| crystal | space group | functional | result |
|---|---|---|---|
| CsSbO2 | P-4 | r²SCAN | unit-cell volume 412.0 Å³; number of formula units Z 4; volume per atom 25.75 Å³ |
| TiMo2Pt | F-43m, no. 216 | GGA-PBEsol | unit-cell volume (16 atoms) 243.6 Å³ |
| Ta3Nb2C5 | C2/m, no. 12 | PET-OMat-S (machine-learned potential) | unit-cell volume 226.3 Å³; number of formula units Z 2 |
| PbGe | P6_3mc, no. 186 | LDA | unit-cell volume (4 atoms) 124.3 Å³ |
| Pt4Rh | I4/m | r²SCAN | unit-cell volume (10 atoms) 150.2 Å³ |
| Sr2Cu2SiGe3 | Pm, no. 6 | PET-MAD-S 1.6 (machine-learned potential) | unit-cell volume 162.1 Å³; number of formula units Z 1 |
| WAlO4 | P-3m1, no. 164 | GGA-PBEsol | unit-cell volume (12 atoms) 180.8 Å³ |
| ordered CsI0.5Cl0.5 | P4/mmm, no. 123 | GGA-PBE | unit-cell volume (4 atoms) 168.2 Å³; volume per atom 42.04 Å³ |
| YPd5Al2 | I4/mmm, no. 139 | r²SCAN | unit-cell volume (16 atoms) 251.4 Å³; volume per atom 15.71 Å³ |
| MgZnSe2 | I-42d, no. 122 | r²SCANh | unit-cell volume 390.7 Å³; number of formula units Z 4 |
| Rb2KNaI4 | P2/m, no. 10 | r²SCAN+rVV10 | unit-cell volume (8 atoms) 344.5 Å³ |
| Co2Pd3Ni | P1, no. 1 | EAM (force field) | unit-cell volume (Z = 1) 79.12 Å³ |